Simulation summary

We ran r2SCAN meta-GGA on Ti2W2B4C3 in R-3m, no. 166 and found that its volume of the conventional unit cell (hexagonal axes, 33 atoms) is 306.6 Å³.
We ran DFT (PBE) on Ca2Zr2Se3Te3 in Amm2 and found that its conventional cell volume is 658.1 Å³ and its number of formula units Z is 2.